DFT results

| Crystal | Space group | Method | Result |
|---|---|---|---|
| MoSe$_3$Ta$_2$Te$_3$ | P3m1 | SCAN+rVV10 | conventional cell volume 215.5 Å³; number of formula units Z 1; volume per atom 23.95 Å³ |
| As4Se3 | Pnma | HSE06+D3(BJ) | conventional cell volume (Z = 4) 719.1 Å³ |
| Pt$_2$RhRu$_3$ | P3m1 | HISS | conventional cell volume 82.74 Å³; number of formula units Z 1 |
| full-Heusler HfNi$_2$Sn | Fm$\bar{3}$m | LDA | conventional cell volume (16 atoms) 230.6 Å³; volume per atom 14.41 Å³ |
| PSn | R$\bar{3}$m | r²SCAN | conventional cell volume (hexagonal axes) 557.8 Å³; number of formula units Z 12 |
| CdH$_2$O$_4$Sn | Pm | GGA-PBEsol | conventional cell volume 80.68 Å³; number of formula units Z 1; volume per atom 10.08 Å³ |
| CoFe$_2$ | I4/mmm | r²SCAN | conventional cell volume 69.08 Å³; number of atoms in the cell 6; volume per atom 11.51 Å³ |
| Cd$_6$SSe$_7$Zn$_2$ | P3m1 | BEEF-vdW | conventional cell volume 454.9 Å³; number of formula units Z 1 |
| Li2Pt(OH)6 | P-3 | r2SCAN+rVV10 | conventional cell volume (15 atoms) 108.9 Å³; volume per atom 7.260 Å³ |
| BiNbO$_6$Pb$_2$ | P4/mmm | MACE-MPA-0 (machine-learned potential) | conventional cell volume 156.7 Å³; number of formula units Z 1 |
| AuNbTa | P4/nmm | GGA-PBEsol | conventional cell volume 104.2 Å³; number of atoms in the cell 6 |
| ordered Hg$_{0.75}$Cd$_{0.25}$Se$_{0.5}$Te$_{0.5}$ | Pmm2 | r²SCAN | conventional cell volume 258.9 Å³; number of atoms in the cell 8; volume per atom 32.36 Å³ |
| Ga$_2$LaN$_5$Sc$_2$ | R$\bar{3}$m | r²SCAN | conventional cell volume (hexagonal axes) 353.4 Å³; number of atoms in the cell 30 |
| Ca$_2$Ge | Fm$\bar{3}$m | GGA-PBEsol | conventional cell volume 360.6 Å³; number of formula units Z 4 |
| BaSi$_2$Zn$_2$ | I4/mmm | GGA-PBEsol | conventional cell volume (10 atoms) 197.1 Å³ |
| Ge$_2$Si$_2$TiW | C2 | r²SCAN | conventional cell volume (Z = 2) 175.7 Å³ |
| CdHg$_2$MgS$_4$ | Pmm2 | GGA-PBEsol | conventional cell volume 197.7 Å³; number of formula units Z 1 |
| GeS$_5$SeSn$_2$ | P3m1 | HSE06+D3(BJ) | conventional cell volume (9 atoms) 190.4 Å³ |
| Se$_6$SnTiZr | P3m1 | r2SCAN+rVV10 | conventional cell volume (9 atoms) 223.0 Å³; volume per atom 24.77 Å³ |
| Co$_2$NiPtZr$_8$ | P422 | GGA-PBEsol | conventional cell volume 217.8 Å³; number of atoms in the cell 12 |
| UPO₅H | Cmce, #64 | r2SCAN+U | conventional cell volume (64 atoms) 798.1 Å³ |
| O$_3$SnZr | Pm$\bar{3}$m | GGA-PBEsol | conventional cell volume (5 atoms) 69.98 Å³; volume per atom 14.00 Å³ |
| BiRbSr | P4/nmm | r2SCAN+rVV10 | conventional cell volume 281.5 Å³; number of formula units Z 2 |
| TmRuZn | Imma | r²SCAN | conventional cell volume (12 atoms) 207.1 Å³ |